Simulation summary

Task: estimate the r2SCAN+SOC result for hexagonal calcium platinum germanide (CaPtGe) (P6₃/mmc, hexagonal).
Answer: cell volume 128.4 Å³ and number of formula units Z 2

Q: What does PBEsol give for Ti4PdZn (P4/mmm)?
A: The unit cell volume is 93.53 Å³, the number of atoms in the cell is 6 and the volume per atom is 15.59 Å³.

Q: What does WC give for cubic intermetallic TiRhNi₄ (F-43m, cubic)?
A: The unit cell volume is 282.0 Å³ and the number of formula units Z is 4.

Q: What does r2SCAN give for Nb2Mo2CN2 (Imm2)?
A: The unit cell volume is 161.5 Å³, the number of atoms in the cell is 14 and the volume per atom is 11.54 Å³.

Task: estimate the r2SCAN result for gupeiite (Fe₃Si).
Answer: unit cell volume (16 atoms) 177.6 Å³

Q: What does WC give for LiNbS2 (P-6m2)?
A: The unit-cell volume (Z = 1) is 63.65 Å³ and the volume per atom is 15.91 Å³.

Q: What does mBEEF give for orthorhombic intermetallic WGa (Cmcm, orthorhombic)?
A: The volume of the conventional unit cell is 119.2 Å³ and the number of formula units Z is 4.

Q: What does PET-OMat-S (machine-learned potential) give for rhombohedral RuCo₃GeSi₃ (R3, rhombohedral)?
A: The volume of the unit cell (hexagonal axes, 24 atoms) is 285.2 Å³.

Q: What does r2SCAN give for orthorhombic intermetallic Fe₂Rh₃Ir₃ (Pmmm, orthorhombic)?
A: The cell volume is 108.8 Å³ and the number of formula units Z is 1.

Task: estimate the MACE-MPA-0 (machine-learned potential) result for orthorhombic strontium tantalum nickel arsenide (SrTaNiAs₂) (F222, orthorhombic).
Answer: cell volume 426.7 Å³ and number of formula units Z 4

Q: What does r2SCAN give for monoclinic calcium protactinium nitride (Ca₃PaN₄) (P2/c, monoclinic)?
A: The cell volume V (Z = 2) is 243.2 Å³ and the volume per atom is 15.20 Å³.

Task: estimate the rev-vdW-DF2 result for monoclinic Mo₄S₅SeTe₂ (Cm, monoclinic).
Answer: unit cell volume (24 atoms) 485.4 Å³

Task: estimate the r2SCAN result for Ca3H5Cl (Cmcm).
Answer: unit cell volume (36 atoms) 493.6 Å³

Q: What does r2SCAN give for orthorhombic intermetallic CaAgZn (Ima2, orthorhombic)?
A: The volume of the conventional unit cell (Z = 4) is 260.9 Å³.

Q: What does rev-vdW-DF2 give for Hf2MoSe6 (C2/m)?
A: The unit cell volume is 424.3 Å³, the number of formula units Z is 2 and the volume per atom is 23.57 Å³.

Task: estimate the PET-MAD-S 1.6 (machine-learned potential) result for cubic intermetallic TiPdZn₂ (Fm-3m, cubic).
Answer: unit cell volume (16 atoms) 228.8 Å³

Task: estimate the vdW-DF-cx result for monazite-type SrCrO₄.
Answer: unit cell volume (Z = 4) 340.8 Å³

Q: What does PBE+D3(BJ) give for AlBP2 (P-6m2)?
A: The conventional cell volume (4 atoms) is 79.57 Å³ and the volume per atom is 19.89 Å³.

Task: estimate the LDA result for C15 TaV₂.
Answer: volume of the conventional unit cell 341.0 Å³ and number of atoms in the cell 24

Task: estimate the r2SCAN+rVV10 result for triclinic (NH₃OH)C₃H₂O₂N₉ (P1, triclinic).
Answer: cell volume 199.8 Å³ and number of formula units Z 1

Q: What does r2SCAN give for trigonal kalsilite (KAlSiO₄)?
A: The unit-cell volume (Z = 2) is 201.3 Å³.

Task: estimate the PBEsol result for antifluorite Mg₂Si.
Answer: unit cell volume (Z = 4) 252.5 Å³ and volume per atom 21.04 Å³

Task: estimate the r2SCAN+rVV10 result for monoclinic francium scandium oxide (Fr₂Sc₄O₇) (P2₁/c, monoclinic).
Answer: unit cell volume (26 atoms) 411.3 Å³

Q: What does vdW-DF3-opt2 give for Ba2Zn4Al2SiGe (Amm2)?
A: The volume of the unit cell is 428.8 Å³ and the number of atoms in the cell is 20.